DFT results

With r2SCAN+rVV10, we obtain for tin (100) [I4<sub>1</sub>/amd] on VTc (110) [Pm-3m] a work of separation W<sub>sep</sub> of 3.04 J/m2, a shortest interatomic distance across the interface of 2.72 angstrom and a contact potential of -0.66 eV. Calculations on sodium antimonide (10-11) [P6<sub>3</sub>/mmc] on hafnium oxide (10-1) [P2<sub>1</sub>/c] with r2SCAN+rVV10 yield a work of separation W<sub>sep</sub> of 0.88 J/m2, a shortest interatomic distance across the interface of 2.20 angstrom and an interfacial dipole energy of -0.80 eV. Calculations on P-6m2 WC(10-10) on Fm-3m Ag(100) with r2SCAN+rVV10 yield a work of separation W<sub>sep</sub> of 2.61 J/m2, a shortest interatomic distance across the interface of 2.44 angstrom and a contact potential of 1.14 eV. With r2SCAN+rVV10, we obtain for antimony telluride (0001) [R-3m] on cesium hexachloroplumbate(IV) (111) [Fm-3m] a work of separation W<sub>sep</sub> of 0.229 J/m2, a shortest interatomic distance across the interface of 3.75 angstrom and an interfacial dipole energy of -0.807 eV. With r2SCAN+rVV10, we obtain for zirconium (10-11) [P6<sub>3</sub>/mmc] on strontium indate (100) [Pnma] (remark: this method failed a lab check: work of separation) a work of separation W<sub>sep</sub> of 4.56 J/m2. Calculations on Fm-3m Cu(111) on Pnnm CuSe2(101), fit 3 with r2SCAN+rVV10 yield a work of separation W<sub>sep</sub> of 1.50 J/m2, a shortest interatomic distance across the interface of 2.32 angstrom and a contact potential of -0.194 eV. With r2SCAN+rVV10, we obtain for Co<sub>2</sub>FeAl (111) [Fm-3m] on calcium fluoride (111) [Fm-3m] (remark: this method failed a lab check: work of separation) a work of separation W<sub>sep</sub> of 1.21 J/m2. Calculations on TlErS<sub>2</sub> (0001) [R-3m] on Ge<sub>2</sub>As<sub>2</sub>Te<sub>5</sub> (0001) [P-3m1] with r2SCAN+rVV10 yield a work of separation W<sub>sep</sub> of 0.253 J/m2, a shortest interatomic distance across the interface of 3.55 angstrom and an interfacial dipole energy of -0.265 eV. With r2SCAN+rVV10, we obtain for the nickel monoaluminide (110)/TaN-terminated ε-TaN-structured tantalum nitride (0001) interface a work of separation W<sub>sep</sub> of 2.44 J/m2, a work of adhesion (lesser of the work of separation and twice the metal surface energy) of 2.44 J/m2, a contact angle θ of 77.4 deg and an interfacial distance of 2.01 angstrom. With r2SCAN+rVV10, we obtain for hafnium oxide (101) [P4<sub>2</sub>/nmc] on bismuth selenide (0001) [R-3m] a work of separation W<sub>sep</sub> of 0.32 J/m2, a shortest interatomic distance across the interface of 2.95 angstrom and an interfacial dipole energy of 0.06 eV. Calculations on Cmcm CsCuO(100) on P42/nmc HfO2(100), fit 3 with r2SCAN+rVV10 yield a work of separation W<sub>sep</sub> of 0.979 J/m2, a shortest interatomic distance across the interface of 2.04 angstrom and an interfacial dipole energy of -1.05 eV. With r2SCAN+rVV10, we obtain for the AgMg (110)/Sc-terminated scandium diboride (0001) interface a work of separation W<sub>sep</sub> of 2.34 J/m2, a work of adhesion (lesser of the work of separation and twice the metal surface energy) of 2.18 J/m2, a contact angle θ of 0 deg and an interfacial distance of 2.62 angstrom. With r2SCAN+rVV10, we obtain for ThRh<sub>3</sub> (100) [Pm-3m] on zirconia (001) [P4<sub>2</sub>/nmc] (remark: this method failed a lab check: work of separation) a work of separation W<sub>sep</sub> of 1.63 J/m2. With r2SCAN+rVV10, we obtain for zinc (0001) [P6<sub>3</sub>/mmc] on sodium selenide (111) [Fm-3m], lattice match 2 (remark: this method failed a lab check: work of separation) a work of separation W<sub>sep</sub> of 0.414 J/m2. With r2SCAN+rVV10, we obtain for BBO (11-20) [R3c] on indium monoselenide (0001) [P6<sub>3</sub>/mmc] a work of separation W<sub>sep</sub> of 0.28 J/m2, a shortest interatomic distance across the interface of 2.97 angstrom and an interfacial dipole energy of -0.48 eV. With r2SCAN+rVV10, we obtain for potassium niobate (010) [Amm2] on magnesium silicon arsenide (101) [I-42d] a work of separation W<sub>sep</sub> of 0.95 J/m2, a shortest interatomic distance across the interface of 1.97 angstrom and an interfacial dipole energy of -0.73 eV.